{"formula": "Tl2AlCr2Se6", "sg": "C2/m", "xc": "r2SCAN", "N(E_F) including spin-orbit coupling [per eV per atom]": 0.28}
{"formula": "SnBi2As3", "sg": "I4/mmm", "xc": "r2SCAN+rVV10", "N(E_F) including spin-orbit coupling [per eV per atom]": 0.52}
{"formula": "Ca2TlN", "sg": "Cmcm", "xc": "r2SCAN", "N(E_F) including spin-orbit coupling [per eV per atom]": 0.28}
{"formula": "Ta4Nb2Ge3C3", "sg": "C2/c", "xc": "r2SCAN", "N(E_F) including spin-orbit coupling [per eV per atom]": 0.31}